Simulation summary

Within r2SCAN+rVV10, SnHgCu₂Te₂S₂ [C2] is found to have a phonon contribution to the entropy (T = 50 K) of 60.8 J/(mol K), a phonon contribution to the entropy (T = 100 K) of 138.4 J/(mol K), a phonon contribution to the entropy (T = 200 K) of 249.6 J/(mol K), a phonon contribution to the entropy (T = 298 K) of 323.2 J/(mol K), a phonon contribution to the entropy (T = 600 K) of 459.2 J/(mol K) and a phonon contribution to the entropy (T = 1000 K) of 560.0 J/(mol K).

Within r2SCAN meta-GGA, NbV2P [Cmcm] is found to have a ΔE_hull of 0.0 meV/atom, an energy of cohesion of 5.58 eV atom⁻¹, a DOS at the Fermi level of 0.50 per eV per atom, an unenhanced Sommerfeld coefficient γ of 4.72 mJ/(mol K²) and a theoretical density of 6.70 g/cm^3.

Within r2SCAN meta-GGA, InAgLa₂ [Pmm2] is found to have a ΔE_hull of 33 meV/atom, an energy of cohesion of 3.72 eV atom⁻¹, a DOS at the Fermi level of 1.00 per eV per atom, an unenhanced Sommerfeld coefficient γ of 9.48 mJ/(mol K²) and a theoretical density of 7.26 g/cm^3.

Within r2SCAN meta-GGA, Fe₄TiMg [F4̄3m] is found to have a ΔE_hull of 84 meV/atom, an energy of cohesion of 4.20 eV atom⁻¹, a DOS at the Fermi level of 1.09 per eV per atom, an unenhanced Sommerfeld coefficient γ of 15.42 mJ/(mol K²) and a theoretical density of 6.03 g/cm^3.

Within r2SCAN meta-GGA, V₃CoS₆ [P6₃22] is found to have a ΔE_hull of 47 meV/atom, an energy of cohesion of 4.66 eV atom⁻¹, a DOS at the Fermi level of 0.44 per eV per atom, an unenhanced Sommerfeld coefficient γ of 10.3 mJ/(mol K²) and a theoretical density of 4.28 g/cm^3.

Within r2SCAN meta-GGA, Al₂Zn₂Ca [P4/nmm] is found to have a ΔE_hull of 42 meV/atom, an energy of cohesion of 2.74 eV atom⁻¹, a DOS at the Fermi level of 0.35 per eV per atom, an unenhanced Sommerfeld coefficient γ of 4.10 mJ/(mol K²) and a theoretical density of 3.89 g/cm^3.

AlCu₃P₂ [Pmm2] was studied in PET-MAD, harmonic, at constant volume, on a structure that the potential relaxed and DFT didn't, where its harmonic vibrational heat capacity at T = 298 K using a machine-learning force field (MLFF) equals 133.8 J/(mol K).

PdNa₂O₃ [C2/m] was studied in r2SCAN meta-GGA, where its heat capacity at constant volume (50 K) equals 11.4 J/(mol K), its heat capacity at constant volume (100 K) equals 42.6 J/(mol K), its heat capacity at constant volume (200 K) equals 92.4 J/(mol K), its heat capacity at constant volume (298 K) equals 117.6 J/(mol K), its heat capacity at constant volume (600 K) equals 140.4 J/(mol K) and its heat capacity at constant volume (1000 K) equals 146.4 J/(mol K).